Calculated properties

BeO(11-20)/Ag<sub>2</sub>O(110) / r2SCAN+rVV10 / work of separation: 0.87 J/m² / shortest distance across: 1.64 Å / interface dipole: 0.62 eV
AlAs(110)/Nb<sub>2</sub>Se<sub>9</sub>(010) / r2SCAN+rVV10 / work of separation: 0.64 J/m² / shortest distance across: 2.42 Å / interface dipole: -0.11 eV